Q: What does r2SCAN meta-GGA give for rhombohedral Y2ScNi9 (R-3m)?
A: The nearest neighbours (Ni–Ni) is 2.39 Å, the nearest neighbours (Y–Ni) is 2.79 Å and the nearest neighbours (Sc–Ni) is 2.81 Å.

Q: What does r2SCAN meta-GGA give for monoclinic La2RuZn2 (C2/m) (remark: elastically unstable)?
A: The elastic constant (C46) is -14.6 GPa.

Task: estimate the r2SCAN meta-GGA result for CsSi(P2O7)F (P21) (at 600 K).
Answer: frequency below which heat is carried in 100 nm grains (50%) 134 cm-1 and frequency below which heat is carried in 100 nm grains (90%) 516 cm-1

Task: estimate the r2SCAN meta-GGA result for hexagonal Ba3PbN (P6_3/mmc).
Answer: net moment 0.18 μB/atom